At the DFT-r2SCAN level, Rh4SnTiZn2 in P4/mmm shows a Bader partial charge averaged over Ti sites of 1.55 e, a Bader partial charge averaged over Rh sites of -0.78 e, a Bader partial charge averaged over Zn sites of 0.40 e and a Bader partial charge averaged over Sn sites of 0.76 e.
At the DFT-r2SCAN level, Na2ScO6Br in R-3 shows a formation energy of -1.33 eV per atom.
At the r2SCAN+rVV10 with HSE06 band edges level, P42/mnm SnO2(101) on P63/mmc WSe2(0001) shows a ΔEv (SnO2 relative to WSe2) of -2.66 eV and a ΔEc (SnO2 relative to WSe2) of -1.22 eV.
According to DFT-PBEsol, Co7Cu in Imm2 has a volume per atom of 10.5 Å³ per atom.
At the DFT-r2SCAN level, Pd5Ti4Zn in P4/mmm shows a mean-field transition temperature TMF of 319 K and a magnon energy bandwidth of 569 meV.
According to DFT-HSE06, Lu2Ge2O7 (lutetium pyrogermanate) in C2/m has a cell parameter a of 6.863 Å, a cell parameter along the b axis of 9.040 Å, a c of 4.960 Å, a mass density of 6.710 g/cm³, a mean nearest-neighbour (NN) spacing of 1.828 Å and an angle between the a and c axes of the conventional cell of 102.5 deg.
At the r2SCAN+rVV10 level, Np3PaRb4S8 in R-3m shows an orbital-resolved DOS at EF for Pa 6d (eV⁻¹ per Pa atom) of 0.41, an orbital-resolved DOS at EF for Pa 5f (eV⁻¹ per Pa atom) of 1.79, an orbital-resolved DOS at EF for Np 6d (eV⁻¹ per Np atom) of 0.43, an orbital-resolved DOS at EF for Np 5f (eV⁻¹ per Np atom) of 0.14 and an orbital-resolved DOS at EF for S 3p (eV⁻¹ per S atom) of 0.035.
According to BLYP, yttrium iron garnet (YIG) has a C33 of 220 GPa, a C44 of 65.9 GPa and a C66 of 65.9 GPa. In the lab, Y3Fe5O12 (Ia-3d) shows a C44 of 76.4 GPa (garnet, single crystal, 298 K, adiabatic).
At the DFT-r2SCAN level, BaB3C2N in C2/c shows a bulk modulus B of 111 GPa.
At the HSE06 + SOC level, CB electrons in bismutocolumbite (bismuth niobate) shows a maximum power factor divided by relaxation time at room temperature of 16 ×10¹⁰ W/(m K² s), a maximum power factor divided by relaxation time at 600 K of 27 ×10¹⁰ W/(m K² s) and a maximum power factor divided by relaxation time at 900 K of 30 ×10¹⁰ W/(m K² s).
According to r2SCAN+rVV10 shifted to the HSE06 gap, Cl8Cu2NaNp in P-1 has a calculated onset energy in excess of the band gap Eg of 0.11 eV, an optical absorption edge at 10 μm⁻¹ (direct transitions only) of 1.06 eV, a direct contribution to the absorption coefficient at 589 nm of 2.5 per μm and a photovoltaic efficiency limit of a 0.5 μm film from direct optical transitions of 24.7 %.
At the PET-OMAD-S (machine-learned potential) level, ScInNb2O8 in P2 shows a G_VRH of 61.85 GPa, a VRH Young's modulus of 165.0 GPa, a highest zone-center phonon frequency of the computed cell of 786.5 1/cm, an energy of mixing ΔE_mix (reference states: InNbO4 and ScNbO4, both in space group P2/c) of 4.212 meV/atom, a Hill-averaged Poisson ratio of 0.334 and a vL (polycrystal) of 6.682 km s⁻¹.